Simulation summary

formula, space group, functional, remark, result
In2Al4N5P, P3m1, BEEF-vdW, -, volume of the unit cell (Z = 1) 166.4 Å³
La3Sn, Pm-3m, DFT-r2SCAN, -, volume of the unit cell 128.6 Å³; number of formula units Z 1
KHg2InSe4, I222, sX-LDA, -, volume of the unit cell (16 atoms) 467.9 Å³; volume per atom 29.24 Å³
In4GaN2As3, R3m, vdW-DF-C09, -, volume of the unit cell (hexagonal axes) 666.4 Å³; number of atoms in the cell 30; volume per atom 22.21 Å³
LaZnSi, I41md, SevenNet-l3i5 (machine-learned potential), -, volume of the unit cell (12 atoms) 269.8 Å³
Mg3HgTe4, P-43m, DFT-PBEsol, -, volume of the unit cell 269.0 Å³; number of formula units Z 1
Pt3Zn3Ga2, Pmm2, SevenNet-l3i5 (machine-learned potential), -, volume of the unit cell (Z = 1) 121.8 Å³
YAP (YAlO3), -, MACE-MPA-0+D3(BJ) (machine-learned potential), -, volume of the unit cell (20 atoms) 205.2 Å³
Li2PdO2, C2, DFT-PBE, -, volume of the unit cell 216.1 Å³; number of atoms in the cell 20; volume per atom 10.81 Å³
Ag2GeS2Te, Imm2, DFT-r2SCAN, -, volume of the unit cell (Z = 2) 303.3 Å³
cubic Mg2Sn, -, DFT-r2SCAN, -, volume of the unit cell (12 atoms) 308.7 Å³; volume per atom 25.72 Å³
Mn5Co, Amm2, PET-OMat-S (machine-learned potential), -, volume of the unit cell (12 atoms) 126.7 Å³
TiGa7, Fm-3m, DFT-r2SCAN, -, volume of the unit cell (32 atoms) 530.2 Å³; volume per atom 16.57 Å³
TaFe4Cd, F-43m, MACE-MPA-0 (machine-learned potential), -, volume of the unit cell 326.7 Å³; number of formula units Z 4
Ba2LaAg2, R-3, DFT-r2SCAN, -, "volume of the unit cell (hexagonal axes, Z = 9) 1676 Å³"
LiEuCu2F8, I422, r²SCAN+U, -, volume of the unit cell (Z = 2) 286.8 Å³; volume per atom 11.95 Å³
SrGeRuO6, P-31c, DFT-r2SCAN, -, volume of the unit cell 239.4 Å³; number of atoms in the cell 18; volume per atom 13.30 Å³
Ta3Nb4B5C3, Imm2, DFT-PBE, -, volume of the unit cell (Z = 2) 331.5 Å³
CdI2-type MgBr2, -, PBE+D3, -, volume of the unit cell (Z = 1) 80.97 Å³; volume per atom 26.99 Å³
Nb6WSn, Pm-3, DFT-r2SCAN, -, volume of the unit cell (Z = 1) 145.0 Å³; volume per atom 18.13 Å³
InGaAlP3, Imm2, DFT-PBE, -, volume of the unit cell (12 atoms) 271.1 Å³; volume per atom 22.59 Å³
Al2Ge, Cmcm, DFT-r2SCAN, -, volume of the unit cell 700.6 Å³; number of atoms in the cell 36
MnP-type IrSi, Pnma, DFT-PBE, -, volume of the unit cell 115.9 Å³; number of formula units Z 4
BaCaTi2O6, Amm2, rigid-ion Morse (force field), doubtful: it relaxed to a cell whose proportions differ from the given one's by over 8%, volume of the unit cell (20 atoms) 242.3 Å³